Calculated properties

PBEsol+DMFT run on Nb4Se3S5 (Cm) finished: electronic heat capacity coefficient γ = 17.53 mJ/(mol K²)